* ordered Hf0.5Zr0.5O2 (Pc, #7), vacancy-silicon pair (VO–SiHf), ordered alloy phase: PBE0 (remark: some electrons of Si_Hf(-2) may be the host's own) pairing energy (> 0 is attractive) for Si_{Hf}′′ + V_{O}^{×} → (Si_{Hf}-V_{O})′′ 1.00 eV
* InGaZnO4 (P2/m), Hf on In's site next to a vacancy of Zn, an ordered alloy: hybrid DFT (HSE06) (remark: the host may rearrange around Hf_In–v_Zn(+1); the host may rearrange around v_Zn(0)) pairing energy (> 0 is attractive) for Hf_{In}^{•} + V_{Zn}^{×} → (Hf_{In}-V_{Zn})^{•} 0.32 eV
* wurtzite aluminium nitride (P6_3mc, #186), oxygen-oxygen pair (ON–ON): hybrid DFT (HSE06) pairing energy (> 0 is attractive) for p-type limit, EF = Ev -0.56 eV, pairing energy (> 0 is attractive) for EF = Ev + Eg/2 -0.56 eV, pairing energy (> 0 is attractive) for n-type limit, EF = Ec 0.57 eV, pairing energy (> 0 is attractive) for neutral pair from neutral constituents 1.53 eV
* sinoite (disilicon dinitride oxide), vacancy-fluorine pair (VN–FO): PBE0 (remark: F_O–v_N(0) can rearrange into a lower defect; F_O–v_N can rearrange into a lower defect; v_N can rearrange into a lower defect) pairing energy (> 0 is attractive) for F_{O}^{•} + V_{N}′ → (F_{O}-V_{N})^{×} 1.82 eV
* bixbyite In2O3 (Ia-3), N on O's site next to Zn on In's site: hybrid DFT (HSE06) (remark: N_O(+5) may not be converged; the host may rearrange around Zn_In(+1)) pairing energy (> 0 is attractive) for Fermi level at the host's own trapped hole's level 2.16 eV
* α-quartz silicon(IV) oxide (P3_221, #154), lithium-carbon pair (Li_{i}–C_{O}): PBE0 pairing energy (> 0 is attractive) for C_{O}′ + Li_{i}^{•} → (C_{O}-Li_{i})^{×} 1.70 eV, pairing energy (> 0 is attractive) for C_{O}′′ + Li_{i}^{•} → (C_{O}-Li_{i})′ 3.05 eV
* monoclinic hafnium(IV) oxide, barium-aluminum pair (BaHf–AlHf): hybrid DFT (HSE06) (remark: the host may rearrange around Al_Hf–Ba_Hf(0); the host may rearrange around Al_Hf(+1); the host may rearrange around Ba_Hf(+1); a lower state of Ba_Hf(+1) may be missing) pairing energy (> 0 is attractive) for Fermi level at the host's own trapped hole's level 1.06 eV
* α-aluminum(III) oxide (R-3c, #167), vacancy-calcium pair (VAl–CaAl): DFT (r2SCAN) (remark: Ca_Al–v_Al(-4) may not be converged; Ca_Al–v_Al can rearrange into a lower defect; v_Al can rearrange into a lower defect) pairing energy (> 0 is attractive) for Ca_{Al}′ + V_{Al}′′′ → (Ca_{Al}-V_{Al})′′′′ -0.82 eV
* monoclinic zirconium(IV) oxide (P2_1/c, #14), chlorine-calcium pair (ClO–CaZr): hybrid DFT (HSE06) (remark: the host may rearrange around Ca_Zr–Cl_O(+3); Ca_Zr–Cl_O(+3) may not be converged; the host may rearrange around Ca_Zr(0); the host may rearrange around Cl_O(+3)) pairing energy (> 0 is attractive) for Fermi level at the host's own trapped hole's level 0.87 eV